Within rev-vdW-DF2, AuHf (P4/nmm) is found to have a volume of the unit cell of 76.72 Å³ and a number of formula units Z of 2.